InSbS4 in P2/m, electrons / HSE06 + SOC / thermoelectric power (TEP) at 900 K with doping of 1e+18 per cubic centimetre: -606 μV K⁻¹ / thermoelectric power (TEP) at 900 K with doping of 1e+19 per cubic centimetre: -426 μV K⁻¹ / thermoelectric power (TEP) at 900 K with doping of 1e+20 per cubic centimetre: -234 μV K⁻¹ / thermoelectric power (TEP) at 900 K with doping of 1e+21 per cubic centimetre: -91 μV K⁻¹
TiHf₇O₁₆ in P1, #1, negative charge carriers (e⁻) / HSE06 + SOC (remark: The electrons are so heavy that they may hop rather than move in bands, which the calculation assumes) / (S²σ/τ)_max at T = 300 K: 4.8 ×10¹⁰ W/(m K² s) / (S²σ/τ)_max at T = 600 K: 4.4 ×10¹⁰ W/(m K² s) / (S²σ/τ)_max at T = 900 K: 3.5 ×10¹⁰ W/(m K² s)
TiKS₂ in R3m, #160 / r2SCAN meta-GGA / solar absorptance of an opaque sample: 73 % / luminous transmittance of a 10 nm thick film: 84 % / width of the hyperbolic region: 0.58 eV / mean interband ε″ (800–2500 nm): 4.9
ZrCoAu in Cmcm / r2SCAN meta-GGA / maximum spin moment within an atomic sphere: 1.31 μ_B